When W5P4 [I4/m, #87] is calculated with DFT (r2SCAN), the mean Bader charge on tungsten atoms is 0.69 e and the mean Bader charge on phosphorus atoms is -0.86 e.